Calculated properties

When BaIn2Sn3 [C2/m] is calculated with r2SCAN meta-GGA, the permittivity at 633 nm (ε1) is -17 and the permittivity at 633 nm (ε2) is 29.